First-principles data

Q: What does r2SCAN meta-GGA give for cesium tetrathioarsenate (#217)?
A: The cell volume is 590.1 Å³, the number of atoms in the cell is 16 and the volume per atom is 36.88 Å³.

Task: estimate the PET-OMat-S (machine-learned potential) result for Sn3Ge7Si2 (#8).
Answer: unit cell volume (24 atoms) 628.0 Å³

Q: What does HSE06 hybrid DFT give for zinc metaborate (#87)?
A: The unit cell volume (14 atoms) is 138.3 Å³.

Task: estimate the PBE+D3(BJ) result for ScNbSe2Te2 (#31).
Answer: unit cell volume 304.8 Å³, number of atoms in the cell 12 and volume per atom 25.40 Å³

Task: estimate the r2SCAN meta-GGA result for K2Li2SSe (P4mm).
Answer: unit-cell volume 137.3 Å³ and number of formula units Z 1

Task: estimate the r2SCAN meta-GGA result for SbAsV2O8 (#3).
Answer: unit cell volume (12 atoms) 194.2 Å³

Q: What does DFT (PBEsol) give for CrWPt6 (P-6m2)?
A: The cell volume is 118.3 Å³, the number of atoms in the cell is 8 and the volume per atom is 14.79 Å³.

Task: estimate the MACE-MPA-0 (machine-learned potential) result for Hf3ZrSb2 (C2/m).
Answer: cell volume 266.7 Å³ and number of atoms in the cell 12